When orthorhombic V₅Co (space group Cmmm) is calculated with PBEsol, the unit-cell volume is 147.7 Å³ and the number of atoms in the cell is 12.

We ran LDA on tetragonal TaNi₂Si₃ (space group P4̄m2) and found that its unit cell volume is 82.98 Å³, its number of formula units Z is 1 and its volume per atom is 13.83 Å³.